Cd₆GeO₈ (#225); r2SCAN; energy above the convex hull 22 meV per atom; cohesive energy 3.58 eV atom⁻¹; ρ 7.31 g/cc
Nd₃Ba₃NaSi₆O₂₀ (#40); r2SCAN (remark: 4f levels left out); energy above the convex hull 1 meV per atom; ρ 4.47 g/cc
AlCuAg₂O₄ (#10); r2SCAN+U; energy above the convex hull 9 meV per atom; ρ 6.77 g/cc
Fr2LiInAs2 (Ibam); r2SCAN+rVV10; energy above the convex hull 0.0 meV per atom; ρ 6.23 g/cc; formation energy per atom including spin-orbit coupling -0.684 eV atom⁻¹
CrNa₂RbH₆ (#58); r2SCAN; energy above the convex hull 33 meV per atom; cohesive energy 2.28 eV atom⁻¹; ρ 2.33 g/cc
KSrCdBr5 (C2/c); r2SCAN+rVV10; energy above the convex hull 81 meV per atom; cohesive energy 3.18 eV atom⁻¹; ρ 3.60 g/cc
ZrHgLi₂F₈ (#82); r2SCAN; energy above the convex hull 0.0 meV per atom; cohesive energy 4.54 eV atom⁻¹; ρ 5.42 g/cc; formation energy per atom including spin-orbit coupling -3.173 eV atom⁻¹
Bi₃AlBa₃ (#64); r2SCAN+rVV10; energy above the convex hull 0.0 meV per atom; cohesive energy 3.56 eV atom⁻¹; ρ 6.27 g/cc; formation energy per atom including spin-orbit coupling -0.966 eV atom⁻¹
IrTaSe₄ (#8); r2SCAN+rVV10; energy above the convex hull 10 meV per atom; cohesive energy 5.20 eV atom⁻¹; ρ 8.66 g/cc; formation energy per atom including spin-orbit coupling -0.733 eV atom⁻¹
NbV3O10 (P-4m2); r2SCAN+rVV10; energy above the convex hull 98 meV per atom; cohesive energy 6.10 eV atom⁻¹; ρ 3.75 g/cc
Pt₂CuAg₂O₆ (#12); r2SCAN; energy above the convex hull 28 meV per atom; cohesive energy 3.97 eV atom⁻¹; ρ 8.25 g/cc; formation energy per atom including spin-orbit coupling -0.526 eV atom⁻¹
MnFe3Sb2(PO4)6 (P1); r2SCAN+U; energy above the convex hull 57 meV per atom; ρ 3.64 g/cc; formation energy per atom including spin-orbit coupling -2.147 eV atom⁻¹
Cr₂GeO₄F₂ (#62); r2SCAN+U; energy above the convex hull 0.0 meV per atom; ρ 4.68 g/cc
MgGe₂Te₃ (#71); r2SCAN+rVV10; energy above the convex hull 61 meV per atom; cohesive energy 3.24 eV atom⁻¹; ρ 5.82 g/cc; formation energy per atom including spin-orbit coupling -0.320 eV atom⁻¹
SnPbMg₂Rb₄ (#38); r2SCAN; energy above the convex hull 0.0 meV per atom; cohesive energy 1.79 eV atom⁻¹; ρ 3.40 g/cc; formation energy per atom including spin-orbit coupling -0.239 eV atom⁻¹
C16H12Cl4N2O2 (C2/c); r2SCAN+rVV10; energy above the convex hull 300 meV per atom; cohesive energy 4.94 eV atom⁻¹; ρ 1.73 g/cc
VMgO₃ (#2); r2SCAN+U; energy above the convex hull 22 meV per atom; ρ 4.09 g/cc
Au₂Cs₃Br₁₁ (#14); r2SCAN+rVV10; energy above the convex hull 0.0 meV per atom; cohesive energy 2.59 eV atom⁻¹; ρ 5.01 g/cc; formation energy per atom including spin-orbit coupling -0.950 eV atom⁻¹
AcY₂K₃Se₆ (#12); r2SCAN+rVV10; energy above the convex hull 15 meV per atom; cohesive energy 4.68 eV atom⁻¹; ρ 4.54 g/cc; formation energy per atom including spin-orbit coupling -2.056 eV atom⁻¹
C₂₄H₃₆N₂O₆S₂ (#2); r2SCAN+rVV10; energy above the convex hull 113 meV per atom; cohesive energy 4.61 eV atom⁻¹; ρ 1.40 g/cc
Cs6OS2 (P21/c); r2SCAN+rVV10; energy above the convex hull 6 meV per atom; cohesive energy 2.76 eV atom⁻¹; ρ 4.47 g/cc
Cu₂La₂O₂TeSe (#99); r2SCAN; energy above the convex hull 9 meV per atom; cohesive energy 5.41 eV atom⁻¹; ρ 6.92 g/cc; formation energy per atom including spin-orbit coupling -2.146 eV atom⁻¹
C₁₆H₁₂BrMnN₂O₃S (#2); r2SCAN+rVV10; energy above the convex hull 277 meV per atom; cohesive energy 5.12 eV atom⁻¹; ρ 1.79 g/cc
C₇H₃N₂NaO₆ (#152); r2SCAN+rVV10; energy above the convex hull 509 meV per atom; cohesive energy 5.09 eV atom⁻¹; ρ 1.90 g/cc
Ba₂VO₉P₂ (#15); r2SCAN+U; energy above the convex hull 0.0 meV per atom; ρ 4.12 g/cc
C₁₄H₁₆N₂ (#14); r2SCAN+rVV10; energy above the convex hull 140 meV per atom; cohesive energy 4.89 eV atom⁻¹; ρ 1.31 g/cc
Mn₃SrI₈ (#166); r2SCAN+U+rVV10; energy above the convex hull 37 meV per atom; ρ 4.75 g/cc; formation energy per atom including spin-orbit coupling -1.067 eV atom⁻¹
lithium pyrosilicate (Li₆Si₂O₇) (#113); r2SCAN; energy above the convex hull 16 meV per atom; cohesive energy 5.19 eV atom⁻¹; ρ 2.44 g/cc
K2C3O5N4 (P21/c); r2SCAN; energy above the convex hull 609 meV per atom; cohesive energy 4.67 eV atom⁻¹; ρ 2.24 g/cc
CoCsIO₆ (#149); r2SCAN; energy above the convex hull 31 meV per atom; cohesive energy 3.55 eV atom⁻¹; ρ 4.65 g/cc; formation energy per atom including spin-orbit coupling -0.903 eV atom⁻¹
Pb5Ge3O11 (P-6); r2SCAN; energy above the convex hull 1 meV per atom; cohesive energy 4.56 eV atom⁻¹; ρ 7.32 g/cc; formation energy per atom including spin-orbit coupling -1.485 eV atom⁻¹; vs expt.: Pb5Ge3O11 (trigonal, P3): density 7.39 g/cm³ (single crystal, bulk density)
RbKIn2I4 (P2/m); r2SCAN+rVV10; energy above the convex hull 47 meV per atom; cohesive energy 2.67 eV atom⁻¹; ρ 4.09 g/cc; formation energy per atom including spin-orbit coupling -1.049 eV atom⁻¹